r2SCAN+U predicts that monoclinic Mn2Au2O5 [C2] has a magnetization M of 0.00 μ_B/atom.
HSE12s gives monoclinic Cr2AlInSe6 [Cm] a magnetization M of 0.60 μ_B/atom.
r2SCAN+U gives Li4PbCoO6 [C2] a magnetization M of 0.00 μ_B/atom.
r2SCAN gives pyrochlore In2Ru2O7 a magnetization M of 0.00 μ_B/atom.
r2SCAN+U gives monoclinic NiSn2F6 [C2/c] a magnetization M of 0.00 μ_B/atom.
r2SCAN gives ZrIr4Zn [P4/mmm] a magnetization M of 0.00 μ_B/atom.
r2SCAN+U gives tetragonal TbMnO4 [I4_1/amd] (remark: 4f moments left out) a magnetization M of 0.00 μ_B/atom.
r2SCAN predicts that cubic La3Re3O11 [Pn-3] has a magnetization M of 0.00 μ_B/atom.
r2SCAN predicts that tetragonal Co4Al [I4/m] has a magnetization M of 1.30 μ_B/atom.
r2SCAN predicts that hexagonal HfTi6Sn6 [P6/mmm] has a magnetization M of 0.00 μ_B/atom.
r2SCAN+U predicts that orthorhombic CaMnO3 [Cmcm] has a magnetization M of 0.60 μ_B/atom.
r2SCAN+rVV10 gives tetragonal CuGaGeS4 [I-4] a magnetization M of 0.00 μ_B/atom.
r2SCAN+rVV10 predicts that monoclinic K2Pt3HfTe2S4 [C2/m] has a magnetization M of 0.00 μ_B/atom.
r2SCAN+rVV10 predicts that monoclinic BaUI6 [Cc] has a magnetization M of 0.25 μ_B/atom.
r2SCAN gives hexagonal Sc2PtAl3 [P6_3/mmc] a magnetization M of 0.18 μ_B/atom.
r2SCAN gives cubic TiFeCoIn [F-43m] a magnetization M of 0.00 μ_B/atom.
r2SCAN predicts that tetragonal VMnAl2 [P4/mmm] (biaxially strained by -1.5% in the (001) plane) has a magnetization M of 0.82 μ_B/atom.
r2SCAN predicts that tetragonal CoPd2Al3 [P4/mmm] has a magnetization M of 0.00 μ_B/atom.
r2SCAN predicts that tetragonal TiIr5Si [P4/mmm] has a magnetization M of 0.00 μ_B/atom.
PBEsol gives MnAu2Ga [Fm-3m] (-1.2% uniaxial strain along [110]) a magnetization M of 0.97 μ_B/atom.
r2SCAN+rVV10 predicts that monoclinic MnB4 [P2_1/c] (remark: in its own antiferromagnetic order) has a magnetization M of 0.00 μ_B/atom.
r2SCAN+rVV10 gives zinc-blende HgSe [F-43m] a magnetization M of 0.00 μ_B/atom.
r2SCAN+U predicts that NaFeGe2O6 [C2/c] has a magnetization M of 0.00 μ_B/atom.
r2SCAN predicts that trigonal Ag5Cr3O12 [P-3m1] has a magnetization M of 0.00 μ_B/atom.